Calculations on tetragonal Mn4Ir6P [I4/mmm, #139] with DFT-r2SCAN yield a volume of the unit cell of 304.9 Å³, a number of atoms in the cell of 22 and a volume per atom of 13.86 Å³.
With DFT-r2SCAN, we obtain for YPd7Au4 [P4/mmm] a volume of the unit cell of 198.5 Å³ and a number of atoms in the cell of 12.
With DFT-PBEsol, we obtain for Cs2Na2ZrS3Se [P1] a volume of the unit cell of 330.5 Å³ and a number of atoms in the cell of 9.
Calculations on cubic Ti2WNi [Fm-3m, #225] with DFT-HSE06 yield a volume of the unit cell (Z = 4) of 231.5 Å³.